* LaScTaIr₂ (I4̄m2): r²SCAN compression modulus 140 GPa